Q: What does r²SCAN give for MgIr2Ge2 (P4/nmm)?
A: The partial DOS of Ir 5d states at E_F per eV and Ir atom is 0.34, the partial DOS of Ge 4s states at E_F per eV and Ge atom is 0.047 and the partial DOS of Ge 4p states at E_F per eV and Ge atom is 0.27.

Q: What does r²SCAN give for Ba3Zn4Sn2 (C2/m)?
A: The partial DOS of Ba 5d states at E_F per eV and Ba atom is 0.63, the partial DOS of Zn 3d states at E_F per eV and Zn atom is 0.005, the partial DOS of Sn 5s states at E_F per eV and Sn atom is 0.012 and the partial DOS of Sn 5p states at E_F per eV and Sn atom is 0.34.

Q: What does r²SCAN give for RuCuGa2 (P4/mmm)?
A: The partial DOS of Ru 4d states at E_F per eV and Ru atom is 0.37, the partial DOS of Cu 3d states at E_F per eV and Cu atom is 0.14, the partial DOS of Ga 4s states at E_F per eV and Ga atom is 0.078 and the partial DOS of Ga 4p states at E_F per eV and Ga atom is 0.19.

Q: What does r²SCAN give for Ca2Cu3ZnGe4 (P-4m2)?
A: The partial DOS of Ca 3d states at E_F per eV and Ca atom is 0.22, the partial DOS of Cu 3d states at E_F per eV and Cu atom is 0.14, the partial DOS of Zn 3d states at E_F per eV and Zn atom is 0.018, the partial DOS of Ge 4s states at E_F per eV and Ge atom is 0.050 and the partial DOS of Ge 4p states at E_F per eV and Ge atom is 0.47.

Task: estimate the r²SCAN result for Ti3RhN (Pm-3m).
Answer: partial DOS of Ti 3d states at E_F per eV and Ti atom 0.71, partial DOS of Rh 4d states at E_F per eV and Rh atom 0.59 and partial DOS of N 2p states at E_F per eV and N atom 0.025

Task: estimate the r²SCAN result for V5Ge2As (I4/mcm).
Answer: partial DOS of V 3d states at E_F per eV and V atom 1.15, partial DOS of Ge 4s states at E_F per eV and Ge atom 0.004, partial DOS of Ge 4p states at E_F per eV and Ge atom 0.099, partial DOS of As 4s states at E_F per eV and As atom 0.005 and partial DOS of As 4p states at E_F per eV and As atom 0.064

Q: What does r²SCAN give for YPt6In (P4/mmm)?
A: The partial DOS of Y 4d states at E_F per eV and Y atom is 0.15, the partial DOS of Pt 5d states at E_F per eV and Pt atom is 0.82, the partial DOS of In 5s states at E_F per eV and In atom is 0.022 and the partial DOS of In 5p states at E_F per eV and In atom is 0.17.

Q: What does r²SCAN give for NbRh4Pt4 (I4/mmm)?
A: The partial DOS of Nb 4d states at E_F per eV and Nb atom is 0.20, the partial DOS of Rh 4d states at E_F per eV and Rh atom is 1.02 and the partial DOS of Pt 5d states at E_F per eV and Pt atom is 0.56.